With r²SCAN with HSE06 band edges, we obtain for a Bi monovacancy in bismuth arsenate [P2_1/c, no. 14] (optimal growth conditions for forming the defect) a formation energy with Fermi level at valence band top (charge +1) of 3.72 eV, a formation energy with Fermi level at valence band top (charge 0) of 5.69 eV, a formation energy with Fermi level at valence band top (charge -1) of 6.64 eV, a formation energy with Fermi level at valence band top (charge -2) of 7.70 eV and a formation energy with Fermi level at valence band top (charge -3) of 9.06 eV.
Calculations on a (101)-oriented NiGe4 surface [P4/nbm, no. 125] (film thickness 3.8 Å) with HSE06 (remark: doubtful) yield a density of states within about 0.2 eV of the Fermi level of 0.484 states/eV per atom.
With r²SCAN+rVV10 shifted to the HSE06 gap, we obtain for Rb2HoTmSe4 [P2/m] a refractive index at long wavelengths of 2.27, an electronic permittivity of 5.14, a refractive index at 589 nm of 2.41, a birefringence at long wavelengths of 0.100, a birefringence at 589 nm of 0.138 and an onset of direct absorption at 1 per μm of 3.55 eV.
Calculations on YAuZnGa2 [I-4m2] with r2SCAN yield a theoretical band gap with spin-orbit coupling of 0.00 eV.
Calculations on substitutional Li on the Sr site in SrY2S4 [Cmcm, no. 63] (optimal growth conditions for forming the defect) with r²SCAN+rVV10 with HSE06 band edges yield a formation energy with Fermi level in mid gap of 0.86 eV.
Calculations on Y2Cu(SO4)2(TeO3)2 [P-1, no. 2] with r2SCAN yield a field gradient Vzz (Te) of -49.4 ×10²¹ V/m², a field gradient's asymmetry (Te) of 0.18, a field gradient Vzz (S) of -1.84 ×10²¹ V/m², a field gradient's asymmetry (S) of 0.85, a quadrupole coupling size (S) of 3.09 MHz and a highest NQR line (S) of 1.72 MHz.
With PBEsol, we obtain for a (110)-oriented ordered RuGe0.25Si0.75 surface [P4/mmm, no. 123] (film thickness 8.3 Å) a surface energy of 1.82 J/m².
Calculations on substitutional Li on the Mg site in Mg5CdO6 [C2/m, no. 12] (lattice site 4h, frac. coords 0 0.17 0.5, in the growth limit where the defect forms most readily) with r²SCAN with HSE06 band edges (remark: further charges may be stable) yield a formation energy with Fermi level in mid gap of -0.47 eV.
With r²SCAN+rVV10, we obtain for Na(110) deposited on Ta-terminated ε-Fe2N-type Ta2N(10−11) a work of separation of 1.57 J/m², a work of adhesion (at most twice the metal's surface energy) of 0.526 J/m², a contact angle of 0 degrees and a spacing of 2.09 Å.
Calculations on MoV2N [P4/nmm] with OFR2 yield a volume of 11.5 Å³ per atom.
Calculations on SrCu10O6 [C2, no. 5] with r²SCAN+U yield a theoretical least direct gap of 1.10 eV.
With r²SCAN+rVV10 with HSE06 band edges, we obtain for a Zn monovacancy in Sr2ZnBiP [P2_1/m, no. 11] (optimal growth conditions for forming the defect) a formation energy with Fermi level in mid gap of 1.14 eV.